Computed values

Q: What does r2SCAN with spin–orbit coupling give for K4BiH (Cmcm)?
A: The valence spin splitting is 0.00 meV, the valence spin splitting coefficient α is 0.00 eV Å, the conduction spin splitting is 0.00 meV and the conduction spin splitting coefficient α is 0.00 eV Å.

Q: What does r2SCAN with spin–orbit coupling give for RbTlHg₂Se₄ (I222)?
A: The valence spin splitting is 15 meV, the conduction spin splitting is 0.00 meV and the conduction spin splitting coefficient α is 0.16 eV Å.

Task: estimate the r2SCAN with spin–orbit coupling result for KCaHF₂ (P4/mmm).
Answer: valence spin splitting 0.00 meV, valence spin splitting coefficient α 0.00 eV Å, conduction spin splitting 0.00 meV and conduction spin splitting coefficient α 0.00 eV Å

Task: estimate the r2SCAN with spin–orbit coupling result for TiO2 (Pnma).
Answer: valence spin splitting 0.00 meV, valence spin splitting coefficient α 0.00 eV Å, conduction spin splitting 0.00 meV and conduction spin splitting coefficient α 0.00 eV Å

Q: What does r2SCAN with spin–orbit coupling give for Cd2Pd3O8 (R-3m)?
A: The valence spin splitting is 0.00 meV, the valence spin splitting coefficient α is 0.00 eV Å, the conduction spin splitting is 0.00 meV and the conduction spin splitting coefficient α is 0.00 eV Å.

Q: What does r2SCAN with spin–orbit coupling give for SrSnV2O8 (C2/c)?
A: The valence spin splitting is 0.00 meV, the valence spin splitting coefficient α is 0.00 eV Å, the conduction spin splitting is 0.00 meV and the conduction spin splitting coefficient α is 0.00 eV Å.

Task: estimate the r2SCAN with spin–orbit coupling result for Na₂SnSe₃ (P2₁/c).
Answer: valence spin splitting 0.00 meV, valence spin splitting coefficient α 0.00 eV Å, conduction spin splitting 0.00 meV and conduction spin splitting coefficient α 0.00 eV Å

Q: What does r2SCAN with spin–orbit coupling give for C₁₄H₆Ag₂N₂O₁₀U (P-1)?
A: The valence spin splitting is 0.00 meV, the valence spin splitting coefficient α is 0.00 eV Å, the conduction spin splitting is 0.00 meV and the conduction spin splitting coefficient α is 0.00 eV Å.